DFT results

Within r2SCAN, wurtz-stannite Ag2CdSiS4 is found to have a cell volume V (16 atoms) of 355.9 Å³. WC-type NbN in P-6m2 was studied in SevenNet-0 (machine-learned potential), where its cell volume V equals 22.18 Å³ and its number of atoms in the cell equals 2.